hexagonal In3 Pd1 Pt2 Zr3 (P-62m, no. 189) was studied in DFT (r2SCAN), where its plasma energy equals 2.74 eV, its rms electron group velocity at E_F equals 4.53 ×10⁵ m/s, its interconnect figure of merit ρλ equals 30.0 ×10⁻¹⁶ Ω m², its lowest plasma frequency ω_p equals 0.87 eV, its largest principal plasma frequency equals 4.59 eV and its resistivity scaling figure of merit ρλ for the best axis equals 10.8 ×10⁻¹⁶ Ω m². Within r²SCAN with HSE06 band edges, F on O's site in SnTaO3 (C2) (site 4c at 0.15 0.63 0.34, in the growth that favours it most) (remark: further charges may be stable; Its formation energy is below zero at every Fermi level, so either the crystal takes up this defect in bulk, or a competing phase that would limit it isn't listed) is found to have an energy of formation for net charge +1 with the electron chemical potential at the VBM of -0.63 eV and an energy of formation for net charge 0 with the electron chemical potential at the VBM of -0.57 eV. orthorhombic Au2 Sb1 (Cmcm, no. 63) was studied in DFT (r2SCAN), where its width of the hyperbolic region equals 0.00 eV and its average interband ε₂ between 800 and 2500 nm equals 65. monoclinic B3 Cd5 F1 O9 (Cm, no. 8) was studied in hybrid DFT (HSE06), where its calculated direct band gap equals 3.46 eV and its calculated E_g^SOC equals 3.39 eV. As measured, MgTiO3 (R-3) has a band gap of 3.7 eV (298 K). Within hybrid DFT (HSE06), ilmenite MgTiO3 is found to have a calculated band-gap energy of 5.4 eV. Within r²SCAN+rVV10, rhombohedral Ac1 K1 S1 Se1 (R3m, no. 160) is found to have an average electron effective mass of 0.58 m₀. monoclinic K2 P2 S7 Sm1 (C2, no. 5) was studied in r²SCAN+rVV10 shifted to the HSE06 gap, where its refractive index extrapolated to infinite wavelength equals 2.12, its optical dielectric constant equals 4.50, its index of refraction at 589 nm equals 2.20, its birefringence in the long-wavelength limit equals 0.122, its birefringence at 589 nm equals 0.145 and its Abbe's number equals 18. Within DFT (r2SCAN), rhombohedral B6 Mo2 W1 (R-3m, no. 166) (remark: doubtful: the cells may differ in a second way, such as a distortion that only some of them made, so their differences needn't come from the stated change) is found to have a Γ-point frequency of the computational cell's topmost phonon branch of 899.1 cm-1. An In-on-Pd substitution (3-fold site) in tetragonal As3 Pd4 Sr2 (I-4m2, no. 119) (1 in 20) was studied in DFT (r2SCAN), where its D(E) averaged from about 0.4 eV below to about 0.4 eV above E_F equals 0.354 states/eV per atom. Within DFT (r2SCAN), orthorhombic Al5 Ir6 Mn1 (0 0 1) (Cmmm, no. 65) (top layer a half-occupied layer of Al, then 3 Ir) is found to have a scalar surface stress ½ Tr f (positive if tensile) of 3.1 N/m. tetragonal Mg1 Ni1 Pt2 (I4/mmm, no. 139) was studied in r²SCAN + SOC, where its spin magnetization equals 0.28 T. Within hybrid DFT (HSE06), trigonal Br6 Sr1 Tl1 U1 (P-31c, no. 163) is found to have a maximum absolute local magnetic moment on U (atomic-sphere integration) of 2.79 μ_B. monoclinic Bi1 Cs1 P2 S6 (P2_1, no. 4) was studied in r²SCAN+rVV10 shifted to the HSE06 gap, where its refractive index extrapolated to infinite wavelength equals 2.45, its optical dielectric constant equals 5.98, its index of refraction at 589 nm equals 2.61, its birefringence in the long-wavelength limit equals 0.059, its birefringence at 589 nm equals 0.054 and its Abbe's number equals 11. Electrons in RhSn (P213) was studied in HSE06 + SOC, where its thermopower at 600 K for a doping level of 1e+18 cm⁻³ equals 44 uV/K, its thermopower at 600 K for a doping level of 1e+19 cm⁻³ equals 43 uV/K, its thermopower at 600 K for a doping level of 1e+20 cm⁻³ equals 41 uV/K and its thermopower at 600 K for a doping level of 1e+21 cm⁻³ equals -20 uV/K. GeSi2As3 (C2/m) was studied in r²SCAN+rVV10, where its average atomic basin volume of germanium from Bader analysis equals 19.2 Å3, its average atomic basin volume of silicon from Bader analysis equals 15.5 Å3 and its average atomic basin volume of arsenic from Bader analysis equals 29.6 Å3. a trigonal CaMg2Sb2(0001)/tetragonal BaSrTi2O6(110) [perovskite (100)] stack was studied in r²SCAN+rVV10, where its interface separation energy equals 1.37 J/m2, its shortest interatomic distance across the interface equals 2.05 Å and its interfacial dipole equals -0.02 eV. rhombohedral Ag3 Au2 Zn8 (R-3m, no. 166) was studied in DFT (r2SCAN), where its unscreened Drude plasma frequency ħω_p equals 5.91 eV, its minimum unscreened plasma energy over polarizations equals 5.70 eV, its lowest-energy plasmon equals 9.89 eV, its LSPR quality factor −ε′/ε″ (λ = 633 nm) equals 0.63, its total solar absorptance of an opaque surface equals 27 % and its T_lum (film thickness 10 nm) equals 17 %. Within DFT (r2SCAN), Ti6O (Cmmm) is found to have an average O Bader charge of -1.49 e. tetragonal B1 F5 Na2 (I4_1/amd, no. 141) was studied in DFT (r2SCAN), where its calculated direct band gap equals 7.29 eV. Within DFT (r2SCAN), BaFeSbO6 (P312) (spins alternating (10-10) planes) is found to have a maximum atom-resolved spin moment of 2.539 μ_B and an energy relative to the ferromagnetically initialized state of -8.20 meV per Fe atom. monoclinic Cl4 F2 Rb2 U1 (C2/m, no. 12) was studied in r²SCAN+U, where its valence band effective density of states N_v at 300 K equals 3.5e+20 cm⁻³, its spacing between the uppermost valence band and the next one of like spin equals 0.18 eV and its magnitude of the VBM offset between spin channels equals 1.76 eV. trigonal Hf1 Se2 Te2 V1 (P3m1, no. 156) was studied in r²SCAN+D3(BJ), where its D(E) averaged from about 0.4 eV below to about 0.4 eV above E_F equals 0.449 states/eV per atom, its spin polarisation in the vicinity of the Fermi level equals 60.11 % and its maximum atom-resolved spin moment equals 1.611 μ_B. Within r²SCAN with HSE06 band edges, a ZrSi3 electrode on a-ZrO2 (remark: a learned potential made the glass; doubtful) is found to have a Schottky barrier to the valence band of 4.011 eV. Electrons in DyCuSn (P63/mmc) was studied in hybrid DFT (HSE06), where its peak thermoelectric power factor per relaxation time at 300 K equals 0.21 ×10¹⁰ W/(m K² s), its peak thermoelectric power factor per relaxation time at 600 K equals 1.0 ×10¹⁰ W/(m K² s) and its peak thermoelectric power factor per relaxation time at 900 K equals 2.8 ×10¹⁰ W/(m K² s). monoclinic C10H10CdCl2N2 (P2_1/c, no. 14) was studied in r²SCAN+rVV10, where its H–C nearest-neighbor distance equals 1.08 Å, its N–C nearest-neighbor distance equals 1.34 Å, its N–Cd nearest-neighbor distance equals 2.34 Å and its H–Cl nearest-neighbor distance equals 2.64 Å. rhombohedral Ca1 Ir1 O6 Sr3 (R-3c, no. 167) was studied in PBEsol+U, where its optical dielectric constant equals 6.44, its lattice contribution to the permittivity ε_latt equals 9.01, its refr. index equals 2.54, its birefringence equals 0.052, its reflectance R (hν < E_g) equals 0.189 and its electronic polarisability equals 23.7 Å³ per formula unit. monoclinic C6H6N2O2S (P2_1/c, no. 14) was studied in r²SCAN+rVV10, where its average C Bader charge equals 0.61 e, its average H Bader charge equals 0.20 e, its average O Bader charge equals -1.25 e, its average N Bader charge equals -1.30 e and its average S Bader charge equals 0.18 e. Within r²SCAN+rVV10, C16H10CrO6S (P21/m) is found to have an energy above the ground-state hull of 354 meV per atom, a cohesive energy per atom of 5.29 eV per atom and a theoretical density of 1.62 g/cc. orthorhombic O16 Ru7 Ti1 (Immm, no. 71) (at 300 K) was studied in DFT (r2SCAN), where its a-axis lattice thermal conductivity equals 14 W/(m K), its κ_lat (b axis) equals 14 W/(m K) and its κ_L along c equals 17 W/(m K). In4S3 (Pnnm) was studied in r²SCAN + SOC (remark: The undoped crystal's own electrons and holes change the coefficient by 10 μV/K or more up to 10¹⁸ per cm³ at 900 K, and the second set's often at heavier doping and lower temperature too. Those values hang on the gap, and on giving electrons and holes the same relaxation time. r2SCAN usually makes a gap too narrow. HSE06 gives these bands a gap of 1.03 eV), where its conductivity-to-relaxation-time ratio (undoped, a direction, 600 K) equals 0.0019 ×10¹⁸ per Ω m s, its conductivity-to-relaxation-time ratio (undoped, a direction, 900 K) equals 0.044 ×10¹⁸ per Ω m s, its undoped conductivity σ along lattice vector b divided by scattering time τ at 600 K equals 0.0025 ×10¹⁸ per Ω m s, its undoped conductivity σ along lattice vector b divided by scattering time τ at 900 K equals 0.056 ×10¹⁸ per Ω m s, its undoped electrical conductivity over relaxation time along the c axis at 600 K equals 0.0014 ×10¹⁸ per Ω m s and its undoped electrical conductivity over relaxation time along the c axis at 900 K equals 0.034 ×10¹⁸ per Ω m s. Within N12, tetragonal O5 Sc2 Sr3 Te1 (P4/mmm, no. 123) is found to have a frequency of the lowest Γ-point optical mode (negative values denote imaginary frequencies) of -36.13 cm-1, a direction-averaged optical dielectric constant of 5.229, a long-wavelength index of refraction (isotropic average) of 2.287 and a birefringence Δn (n_e − n_o) of -0.046. Within r²SCAN with HSE06 band edges, a N-on-O substitution in monoclinic K6 O7 Si2 (P2_1/c, no. 14) (site 2a at 0 0 0, in the growth that favours it most) is found to have an energy of formation for net charge +1 with the electron chemical potential at the VBM of 0.63 eV, an energy of formation for net charge 0 with the electron chemical potential at the VBM of 1.53 eV and an energy of formation for net charge -1 with the electron chemical potential at the VBM of 4.04 eV.